Calculated properties

Calculations on face-centered cubic Pd with DFT-LDA yield a cell volume V of 56.75 Å³ and a number of atoms in the cell of 4.
With r²SCAN, we obtain for Mg2BiI (I-42d) a cell volume V of 598.9 Å³ and a number of atoms in the cell of 16.